According to PET-OMat-S (machine-learned potential), InBAl2Sb4 (I-4, #82) has a unit cell volume of 451.6 Å³ and a number of atoms in the cell of 16.